Simulation summary

formula  symmetry  functional  result
LaCePr2N4  P2/m  r²SCAN  site moments without the 4f moments of Pr (Ce) 0.48 μB
VLa₃SrO₈  Cmcm  r2SCAN shifted to the HSE06 gap  onset of direct absorption at 1 per μm 4.35 eV; theoretical onset above band gap 0.30 eV; onset of direct absorption at 10 per μm 5.20 eV; direct absorption at 589 nm 0.00 per μm; efficiency of an ideal solar cell 0.5 μm thick by direct absorption 0.0 %
PbNiK₂O₄  P2/m  r²SCAN  volume 14.0 Å³ per atom
ordered Hg₀.₅Zn₀.₅S  I-42d  r²SCAN  mean on site force constant (Hg) 69 N/m; mean on site force constant (Zn) 104 N/m; mean on site force constant (S) 133 N/m